monoclinic Li2In2TeSe3 [C2]; r²SCAN+rVV10 shifted to the HSE06 gap; theoretical onset above band gap: 0.10 eV; onset of direct absorption at 10 per μm: 3.20 eV; direct absorption at 589 nm: 0.00 per μm; efficiency of an ideal solar cell 0.5 μm thick by direct absorption: 12.4 %
Y2RuRhAl [Imm2]; r²SCAN; wavelength (dip in reflectance): 550 nm; reflectance (dip in reflectance): 47 %
hexagonal Fe4Ni3 [P6/mmm]; r²SCAN with spin–orbit coupling; magnetic anisotropy constant: -2.32 MJ/m³; magnetic anisotropy energy: -0.17 meV per magnetic atom; spin magnetisation: 1.94 T
HfZrIr2As2 [Pm]; r²SCAN; formation energy: -1.03 eV per atom
rhombohedral Ag2SnSe2 [R-3m]; r²SCAN; interband ε2 (0.5 eV): 15; interband ε2 (0.75 eV): 7.6; interband ε2 (1 eV): 9.5; interband ε2 (1.25 eV): 13; interband ε2 (1.5 eV): 11; interband ε2 (2 eV): 14
quadruple perovskite YCu3Fe4O12 [Im-3]; r²SCAN; mean spins with what they induce (Fe): 4.64 μB
orthorhombic NaNdGa4S8 [Fddd]; r²SCAN (remark: 4f levels left out); energy above hull: 0.0 meV/atom; density: 3.72 g/cm³
trigonal Zr4In2CN [P-3m1]; r²SCAN; mean Bader basin volume (Zr): 14.8 Å³; mean Bader basin volume (In): 28.6 Å³; mean Bader basin volume (C): 14.7 Å³; mean Bader basin volume (N): 12.8 Å³
orthorhombic Y6Ru5Ag [Immm]; r²SCAN; field gradient Vzz (Ag): 2.82 ×10²¹ V/m²; field gradient's asymmetry (Ag): 0.07
chalcopyrite LiInTe2; r²SCAN+rVV10; volume: 32.7 Å³ per atom
rhombohedral Ca2Th3P4 [R-3m]; r²SCAN; theoretical band gap: 0.00 eV
orthorhombic MgGaRhO4 [Imma], CB electrons; r²SCAN with spin–orbit coupling (remark: The undoped crystal's own electrons and holes change the coefficient by 10 μV/K or more up to 10¹⁸ per cm³ at 900 K, and the second set's often at heavier doping and lower temperature too. Those values hang on the gap, and on giving electrons and holes the same relaxation time. r2SCAN usually makes a gap too narrow. HSE06 gives these bands a gap of 2.60 eV); highest power factor over relaxation time (300 K): 11 ×10¹⁰ W/(m K² s); highest power factor over relaxation time (600 K): 33 ×10¹⁰ W/(m K² s); highest power factor over relaxation time (900 K): 57 ×10¹⁰ W/(m K² s)
monoclinic LaY3O6 [C2]; r²SCAN; electron density of states mass: 0.63 m_e; effective density of conduction states at 300 K: 1.2e+19 per cm³; distance to the next conduction band: 0.55 eV; hole mass: 5.8 m_e; hole density of states mass: 7.3 m_e; effective density of valence states at 300 K: 4.9e+20 per cm³
triclinic C7H7NO3 [P-1]; r²SCAN+rVV10; elastic constant (C44): 7.3 GPa; elastic constant (C55): 23.0 GPa; elastic constant (C66): 7.9 GPa; elastic constant (C14): -2.4 GPa; elastic constant (C15): 8.5 GPa; elastic constant (C16): -3.7 GPa
tetragonal Y2Co5P2 [P4/mmm]; PBEsol+DMFT; largest lasting moment of a d shell in the paramagnet: 0.502 μB; largest instantaneous moment of a d shell: 1.479 μB; mass enhancement of the quasiparticles: 1.629
hexagonal YTe [P-6m2]; r²SCAN+rVV10; states at the Fermi level per eV per atom of its element (Y 4d): 0.50; states at the Fermi level per eV per atom of its element (Te 5s): 0.003; states at the Fermi level per eV per atom of its element (Te 5p): 0.027